Calculated properties

## CuLa (Pm-3m)
r2SCAN results
volume of the unit cell: 48.58 Å³
number of atoms in the cell: 2

## AlMo2Ti3 (P4/mmm)
PET-OMat-S (machine-learned potential) results
volume of the unit cell (6 atoms): 96.76 Å³

## Sr2Sb2O2Se3 (C2/c)
r2SCAN results
volume of the unit cell: 902.9 Å³
number of formula units Z: 4

## Sn4Ni2Pd (R-3m)
HSE12 results
volume of the unit cell (hexagonal axes, Z = 3): 394.8 Å³

## monoclinic GeP (C2/m)
r2SCAN+rVV10 results
volume of the unit cell (24 atoms): 513.1 Å³

## TaTlCl6 (F-43m)
r2SCAN+rVV10 results
volume of the unit cell: 934.1 Å³
number of atoms in the cell: 32

## Ba6MoW3O18 (R3)
r2SCAN results
volume of the unit cell (hexagonal axes): 1249 Å³
number of atoms in the cell: 84

## Y2PtPd (Fm-3m)
MS2 results
volume of the unit cell: 335.7 Å³
number of formula units Z: 4
volume per atom: 20.98 Å³

## Bi2SnSe2Te2 (Imm2)
r2SCAN results
volume of the unit cell (14 atoms): 462.0 Å³

## ZrBeN2 (P2_1/c)
PBE results
volume of the unit cell (16 atoms): 162.2 Å³

## NbTaN2 (P3m1)
MACE-MPA-0 (machine-learned potential) results
volume of the unit cell: 129.9 Å³
number of atoms in the cell: 12

## Cd2HgV4Ti (P4/nmm)
r2SCAN results
volume of the unit cell (16 atoms): 275.8 Å³

## BiSiSe3 (R-3)
HSE06+D3 results
volume of the unit cell (hexagonal axes, Z = 6): 772.2 Å³

## CdPt2Ca (I4/mmm)
r2SCAN results
volume of the unit cell: 147.7 Å³
number of atoms in the cell: 8
volume per atom: 18.46 Å³

## Ti2ZrMoO8 (P422)
CHGNet 0.3.0 (machine-learned potential) results
volume of the unit cell (12 atoms): 128.1 Å³
volume per atom: 10.67 Å³

## Al2BaSi2O8 (R-3)
r2SCAN results
volume of the unit cell (hexagonal axes, 39 atoms): 470.0 Å³

## tetragonal BiOCl (P4/nmm)
PBE+D3(BJ) results
volume of the unit cell: 111.9 Å³
number of formula units Z: 2

## PbAu2P2 (Cmcm)
PBE results
volume of the unit cell (Z = 4): 432.8 Å³

## Fe2CuO2F4 (P2_1/c)
r2SCAN+rVV10 results
volume of the unit cell (18 atoms): 196.2 Å³
volume per atom: 10.90 Å³

## Ga5AlN6 (P3m1)
GFN1-xTB (tight binding) results
volume of the unit cell: 154.3 Å³
number of atoms in the cell: 12

## Mg3Zn3S4Te2 (P3m1)
HISS results
volume of the unit cell: 289.0 Å³
number of atoms in the cell: 12
volume per atom: 24.08 Å³

## Ti6BN3 (P21/m)
r2SCAN results
volume of the unit cell: 227.8 Å³
number of formula units Z: 2
volume per atom: 11.39 Å³

## AsGa3N4 (P3m1)
GFN1-xTB (tight binding) results
volume of the unit cell (8 atoms): 106.9 Å³

## Co2PtFe2Mn (Cmmm)
PET-OMat-S (machine-learned potential) results
volume of the unit cell (12 atoms): 153.0 Å³